DFT results

Bi2CoTe5 in C2/m by r²SCAN+rVV10 => magnetic moment 0.00 μB per atom
SrMgCo2F8 in P2/m by r²SCAN+U => magnetic moment 0.00 μB per atom
CsKMoBr6 in F-43m by HISS => magnetic moment 0.22 μB per atom
NaCl-type LaTe by DFT-PBEsol => magnetic moment 0.00 μB per atom
NiGa3O3 in Pm by DFT-r2SCAN => magnetic moment 0.00 μB per atom
Mn3Ga4 in Immm by DFT-r2SCAN => magnetic moment 1.33 μB per atom
NdTaO4 in C2/c by DFT-r2SCAN (remark: 4f moments left out) => magnetic moment 0.00 μB per atom
Cr3Zn2N in P4132 by DFT-PBEsol => magnetic moment 0.00 μB per atom
RbCrF5 in Pmc21 by r²SCAN+U => magnetic moment 0.00 μB per atom
Sr2CuCrO3S in Pmmn, spins 90° spiral by DFT-HSE06 => magnetic moment 0.00 μB per atom
SrCaMnTiO6 in P4mm by r²SCAN+U => magnetic moment 0.00 μB per atom
In2Te in Fmmm by DFT-r2SCAN => magnetic moment 0.00 μB per atom
FeMn2Te4 in C2/m by DFT-r2SCAN => magnetic moment 1.42 μB per atom
ZrMn6Ge6 in P6/mmm, spins 120° order by DFT-HSE06 => magnetic moment 0.00 μB per atom
Mn6Ge5 in C2/m by DFT-r2SCAN => magnetic moment 0.15 μB per atom
ScRu2Ge2 in I4/mmm by DFT-PBEsol => magnetic moment 0.00 μB per atom
CrHf3S8 in R-3m by r²SCAN+rVV10 => magnetic moment 0.00 μB per atom
PuOSe in P4/nmm by DFT-r2SCAN => magnetic moment 0.00 μB per atom
CoIn2SnO6 in R3 by r²SCAN+U => magnetic moment 0.00 μB per atom
CoNiTe2O2 in P4mm, +2.4% biaxial strain in the (001) plane by PBEsol+SOC => magnetic moment 0.13 μB per atom
Na2La14Ge7Te8 in R-3m by DFT-r2SCAN => magnetic moment 0.00 μB per atom
LaNiO6Cl in P312 by DFT-r2SCAN (remark: not the ground state) => magnetic moment 0.22 μB per atom
FeCo2Sb in I4/mmm by DFT-HSE06 (remark: doubtful: it relaxed to a cell whose proportions differ from the given one's by over 8%) => magnetic moment 1.69 μB per atom
Ta3O6N in Cm by r²SCAN+rVV10 => magnetic moment 0.00 μB per atom
La2Y3Co2 in C2/m by DFT-r2SCAN => magnetic moment 0.06 μB per atom
Pd3In7 in Im-3m by DFT-r2SCAN => magnetic moment 0.00 μB per atom
CaCoF5 in Cm by r²SCAN+U => magnetic moment 0.00 μB per atom
Cs2Hf2O5 in C2/m by DFT-r2SCAN => magnetic moment 0.00 μB per atom
ordered Ni2Ge0.5Si0.5 in Pmn21 by revTPSS => magnetic moment 0.00 μB per atom
Ti3Zn2In2 in Cmmm by DFT-r2SCAN => magnetic moment 0.00 μB per atom
Ba2RhOF6 in Cc by DFT-r2SCAN => magnetic moment 0.00 μB per atom
Ti3NbC3N in Pm-3m by DFT-r2SCAN => magnetic moment 0.00 μB per atom